Simulation summary

Ni2Ag2Cu2Al9 in P3m1; r2SCAN; unit-cell parameter a: 4.173 angstrom; c: 15.10 angstrom
c-BAs; PBEsol; electron effective mass: 0.29 m₀
PtSnSe4 in P2/m, holes; HSE06 + spin-orbit coupling; thermopower at 900 K for a doping level of 1e+18 cm⁻³: 295 uV/K; thermopower at 900 K for a doping level of 1e+19 cm⁻³: 381 uV/K; thermopower at 900 K for a doping level of 1e+20 cm⁻³: 203 uV/K; thermopower at 900 K for a doping level of 1e+21 cm⁻³: 70 uV/K
NaBa2O6Cl in Fm-3m; PBEsol; volume per atom: 13 Å³/atom